Computed values

crystal	symmetry	functional	unit cell volume [Å³]	number of formula units Z
Sc<sub>2</sub>YN<sub>3</sub>	C2/m, monoclinic	PBEsol	292.9	4